Computed values

Q: What does HSE give for PuHIBr in R3m?
A: The calculated bandgap is 2.83 eV.

Q: What does HSE give for Rh2Ni3 in R-3m?
A: The calculated bandgap is 0.00 eV.